DFT results

AgInS2 in P-4m2 by r2SCAN+rVV10 => density 4.92 g/cm³, cohesive energy 3.54 eV/atom; vs expt.: AgInS2 (chalcopyrite, I-42d): density = 5 g/cm³ (X-ray)